DFT results

r2SCAN+rVV10 run on SnK2HBr5 (space group Cmc21) finished: calculated E_g^dir (with SOC) = 2.57 eV
r2SCAN+rVV10 run on CsLaHgCl6 (space group P-31c) finished: calculated E_g^dir (with SOC) = 3.32 eV
r2SCAN+rVV10 run on Bi5Ba8Br (space group I-4) finished: calculated E_g^dir (with SOC) = 0.61 eV
r2SCAN run on Ra2LuTaO6 (space group Fm-3m) finished: calculated E_g^dir (with SOC) = 3.84 eV